Simulation summary

- monoclinic CaV₂O₆ in C2/m, monoclinic: CHGNet 0.3.0 (machine-learned potential) volume of the conventional unit cell 287.7 Å³, number of atoms in the cell 18, volume per atom 15.99 Å³
- trigonal CoPt in P3̄m1, trigonal: PBEsol unit cell volume 52.35 Å³, number of atoms in the cell 4, volume per atom 13.09 Å³
- tetragonal NaLiCl₂ in P4/mmm, tetragonal: PBE unit cell volume 82.05 Å³, number of formula units Z 1
- InPO4 in P3121: r2SCAN cell volume V 249.5 Å³, number of atoms in the cell 18, volume per atom 13.86 Å³
- Ga7P3Sb4 in R3m: BLYP+D3(BJ) unit cell volume (hexagonal axes) 1070 Å³, number of formula units Z 3, volume per atom 25.47 Å³
- tetragonal Rb₂ScSi₄O₁₀F in I4/m, tetragonal: r2SCAN cell volume V 1063 Å³, number of formula units Z 4, volume per atom 14.77 Å³
- monoclinic LiNbO₃ in C2/m, monoclinic: PW91 conventional cell volume (Z = 4) 249.6 Å³
- orthorhombic Ni₂As in Cmc2₁, orthorhombic: r2SCAN volume of the unit cell (24 atoms) 292.8 Å³, volume per atom 12.20 Å³
- tetragonal Co₂Ni₃ in I4/mmm, tetragonal: PBEsol cell volume V 104.0 Å³, number of formula units Z 2, volume per atom 10.40 Å³
- rhombohedral NiCoTc₂O₆ in R3̄, rhombohedral: r2SCAN+rVV10 cell volume V (hexagonal axes, 60 atoms) 624.0 Å³
- Y3Ag2Zn9 in Immm: r2SCAN unit cell volume 501.8 Å³, number of atoms in the cell 28
- hexagonal MoRuB₃ in P6₃mc, hexagonal: r2SCAN cell volume (10 atoms) 97.80 Å³, volume per atom 9.780 Å³
- MgRh2PtB in P4/mmm: HSE06 unit-cell volume 68.07 Å³, number of atoms in the cell 5
- orthorhombic Mo₂RuAl₄B₂ in Pmmn, orthorhombic: r2SCAN unit cell volume 221.2 Å³, number of atoms in the cell 18, volume per atom 12.29 Å³
- tetragonal LaGe₂NbO₈ in I4̄m2, tetragonal: LDA unit cell volume (Z = 2) 296.0 Å³
- orthorhombic InGaPAs in Pmm2, orthorhombic: r2SCAN conventional cell volume 96.68 Å³, number of atoms in the cell 4, volume per atom 24.17 Å³
- tetragonal Sr₃Bi₄I₂ in I4/mmm, tetragonal: r2SCAN+rVV10 unit cell volume 647.3 Å³, number of formula units Z 2, volume per atom 35.96 Å³
- orthorhombic Sr₃LaScAs₄ in Pnma, orthorhombic: r2SCAN unit-cell volume 1113 Å³, number of formula units Z 4
- ZnRh2Te2 in P3m1: r2SCAN cell volume V (Z = 1) 105.9 Å³
- trigonal Co₇Au₂ in P3̄1m, trigonal: SevenNet-l3i5 (machine-learned potential) unit cell volume 116.6 Å³, number of atoms in the cell 9, volume per atom 12.96 Å³
- cubic In₄SbAs₃ in P4̄3m, cubic: PBE unit cell volume 250.5 Å³, number of atoms in the cell 8, volume per atom 31.32 Å³
- LiF: revPBE+D3 cell volume 64.16 Å³, number of atoms in the cell 8, volume per atom 8.020 Å³
- ZnPo in F-43m: SCAN+rVV10 conventional cell volume 242.0 Å³, number of atoms in the cell 8
- orthorhombic NaYCo₂F₈ in Cmmm, orthorhombic: r2SCAN+U cell volume 322.1 Å³, number of atoms in the cell 24